MS2 run on CsMnBr3 (space group P63/mmc) (remark: in its own antiferromagnetic order) finished: magnetic moment = 0.00 μB/formula unit
DFT-r2SCAN run on Hg9Te7 (space group P3m1, trigonal) finished: magnetic moment = 0.00 μB/formula unit
DFT-HSE06 run on La2Be2SiO7 (space group P-421m) finished: magnetic moment = 0.00 μB/formula unit
DFT-r2SCAN run on Nb3Pd2Pt5Au2 (space group Cm) finished: magnetic moment = 0.00 μB/formula unit
DFT-r2SCAN run on F6Mn2Ni (space group P42/mnm, tetragonal) finished: magnetic moment = 0.00 μB/formula unit
DFT-r2SCAN run on NNb4Ni2 (space group Fd-3m, cubic) finished: magnetic moment = 0.00 μB/formula unit
r²SCAN+U run on Co2CuLi2O6 (space group C2/m, monoclinic) finished: magnetic moment = 0.00 μB/formula unit
DFT-r2SCAN run on WOsC (space group P63mc) finished: magnetic moment = 0.00 μB/formula unit
DFT-r2SCAN run on BiGaNi2O6 (space group R3, rhombohedral) finished: magnetic moment = 0.01 μB/formula unit
DFT-PBEsol run on NbO8Ta2V (space group Imm2, orthorhombic) (remark: another spin order may be lower) finished: magnetic moment = 2.96 μB/formula unit
DFT-r2SCAN run on BBe4Pd (space group R3m, rhombohedral) finished: magnetic moment = 0.00 μB/formula unit
DFT-r2SCAN run on Co4Hf5 (space group C2/m, monoclinic) finished: magnetic moment = 0.00 μB/formula unit
DFT-r2SCAN run on MgNbPt2 (space group I4/mmm, tetragonal) finished: magnetic moment = 1.0 μB/formula unit
DFT-r2SCAN run on F8Na2Pu (space group I4/mmm, tetragonal) finished: magnetic moment = 2.00 μB/formula unit
DFT-r2SCAN run on Fe7Ru (space group Im-3m, cubic) (remark: another spin order may be lower) finished: magnetic moment = 20.06 μB/formula unit
DFT-r2SCAN run on As2KRe4 (space group Cmmm, orthorhombic) finished: magnetic moment = 0.00 μB/formula unit
DFT-r2SCAN run on BaCoSiO6 (space group P312) (remark: not the ground state) finished: magnetic moment = 3.00 μB/formula unit
DFT-r2SCAN run on C2ScW (space group P63/m, hexagonal) finished: magnetic moment = 0.00 μB/formula unit
r²SCAN+rVV10 run on CdLaLiSb2 (space group Cmc21, orthorhombic) finished: magnetic moment = 0.00 μB/formula unit
DFT-r2SCAN run on GeN3PSr (space group P21/c, monoclinic) finished: magnetic moment = 0.00 μB/formula unit
DFT-r2SCAN run on Ag3AlLaO12Ta3 (space group R-3c, rhombohedral) finished: magnetic moment = 0.00 μB/formula unit
DFT-r2SCAN run on Al5Cu2IrRu (space group Pmm2, orthorhombic) (remark: another spin order may be lower) finished: magnetic moment = 1.47 μB/formula unit
WC run on CrPb (space group P63/mmc, hexagonal) (remark: not the ground state) finished: magnetic moment = 3.49 μB/formula unit
r²SCAN+rVV10 run on C12Cs2Te3 (space group Pm, monoclinic) finished: magnetic moment = 0.00 μB/formula unit
r²SCAN+rVV10 run on F6HIr (space group C2/m, monoclinic) finished: magnetic moment = 0.00 μB/formula unit
HSE06+D3 run on Ag2BeGeTe4 (space group I-4, tetragonal) finished: magnetic moment = 0.00 μB/formula unit
DFT-PBEsol run on CeFe4La (space group F-43m, cubic) (remark: doubtful; another spin order may be lower) finished: magnetic moment = 5.54 μB/formula unit
DFT-r2SCAN run on Si4Y5 (space group P41212, tetragonal) (remark: the magnetic order is undecided) finished: magnetic moment = 1.01 μB/formula unit
DFT-r2SCAN run on Ge32MoSi16Sn15 (space group P-4, tetragonal) finished: magnetic moment = 0.00 μB/formula unit
r²SCANh run on cubic potassium antimonide finished: magnetic moment = 0.00 μB/formula unit
r²SCAN+U run on Cs2LiMnO4 (space group Cmc21, orthorhombic) finished: magnetic moment = 0.00 μB/formula unit
DFT-r2SCAN run on BeCoNb4 (space group P4/mbm, tetragonal) finished: magnetic moment = 0.00 μB/formula unit